Simulation summary

CaHf(CN2)3 [R3c] was studied in HSE06, where its net moment equals 0.00 μB/formula unit. Within r2SCAN+rVV10, LiMnBi [P4/nmm] is found to have a net moment of 0.00 μB/formula unit.